Computed values

compound, symmetry, functional, result
LaB3O6, C2, MACE-MPA-0 (machine-learned potential), conventional cell volume 245.8 Å³; number of atoms in the cell 20
orthorhombic Rb2Li3F5, Ibam, r²SCAN, cell volume V 665.6 Å³; number of formula units Z 4